BiSbSi2O7 in C2
functional: vdW-DF-C09
remark: doubtful: it relaxed to a cell whose proportions differ from the given one's by over 8%
conventional cell volume: 294.7 Å³
number of formula units Z: 2